Simulation summary

crystal  space group  method  result
Ge2Ta4N3  P-6m2  r2SCAN  volume of the conventional unit cell (9 atoms) 115.3 Å³
orthorhombic CrSeCl  Pmmn  PBE  volume of the conventional unit cell 153.0 Å³; number of formula units Z 2